r²SCAN+rVV10 gives ZrTeSe4 in C2/m an energy of formation of -0.77 eV per atom.